Task: estimate the r²SCAN+rVV10 result for ScCeSb [I4/mmm].
Answer: R at λ = 450 nm 40 %, R at λ = 550 nm 33 %, R at λ = 633 nm 32 % and R at λ = 650 nm 32 %

Q: What does r²SCAN give for Pt2TaMg [Pmm2]?
A: The interband contribution to ε2 at 3 eV is 12 and the interband contribution to ε2 at 5 eV is 9.9.

Q: What does r²SCAN+rVV10 give for ZnCdGeSe4 [I-4]?
A: The energy above the ground-state hull is 20 meV per atom, the cohesive energy (E_coh) is 3.11 eV/atom and the mass density is 5.36 g/cm³.

Q: What does r²SCAN give for AlTi3C4 [Pm-3m]?
A: The largest phonon frequency in the Brillouin zone is 729 cm⁻¹, the mean vibrational frequency is 423 cm⁻¹, the Debye characteristic temperature from the first moment of the phonon spectrum is 811 K, the max. phononic bandgap width is 0 cm⁻¹, the ZPE is 78.6 meV per atom and the cv at 298 K is 0.645 J g⁻¹ K⁻¹.

Task: estimate the r²SCAN+rVV10 result for I4/mmm SrGa4(112) on I41md NbP(101).
Answer: work of interfacial separation 1.95 J/m2, minimum atom–atom distance between film and substrate 2.38 Å and contact potential difference V_CPD -0.66 eV

Task: estimate the r²SCAN result for SnAlGa [P21/m].
Answer: calculated bandgap energy 0.0 eV

Q: What does r²SCAN+SOC give for Ba_Sr (site 1 of 3) in Au3Sr7 [P63mc] (with 3.57% barium)?
A: The electronic density of states near the Fermi level (within about 0.4 eV) is 0.793 states/eV per atom.

Task: estimate the r²SCAN+rVV10 result for NbScF7 [Fmmm].
Answer: formation energy from the elements -3.7 eV/atom

Q: What does r²SCAN shifted to the HSE06 gap give for PtKIO6 [P312]?
A: The ordinary index no at 589 nm (E ⊥ c) is 2.11 and the refractive index along the c axis at 589 nm is 1.85.

Task: estimate the r²SCAN result for AlIrV2 [F-43m].
Answer: average partial charge on vanadium by Bader partitioning 0.77 e, average partial charge on iridium by Bader partitioning -3.30 e and average partial charge on aluminum by Bader partitioning 1.76 e

Q: What does r²SCAN give for a (110) slab of MgY3N [Imma]?
A: The work function Φ is 3.9 eV.

Q: What does r²SCAN+rVV10 give for Fe2KRbS4 [C2]?
A: The stiffness matrix element C11 is 35.9 GPa, the stiffness matrix element C12 is 14.4 GPa, the stiffness matrix element C13 is 16.0 GPa, the stiffness matrix element C22 is 35.1 GPa, the stiffness matrix element C23 is 8.5 GPa and the stiffness matrix element C33 is 71.9 GPa.

Q: What does r²SCAN give for Ru5Si4 [Pnma]?
A: The incompressibility is 250 GPa.

Q: What does r²SCAN with HSE06 band edges give for Mo on Ta's site in B-Ta2O5 [C2/c] (in the growth that favours it most)?
A: The E_form (EF at midgap) is -0.02 eV.

Task: estimate the r²SCAN result for Zn5CuLa6 [Immm].
Answer: average partial charge on lanthanum by Bader partitioning 1.13 e, average partial charge on copper by Bader partitioning -1.27 e and average partial charge on zinc by Bader partitioning -1.10 e

Task: estimate the r²SCAN result for Pd2Ga3 [P-3m1].
Answer: electronic density of states at the Fermi level N(EF) 0.28 per eV per atom